First-principles data

Q: What does HSE06 give for Cd3Ga5Mg (Fmm2)?
A: The volume of the unit cell is 720.8 Å³ and the number of formula units Z is 4.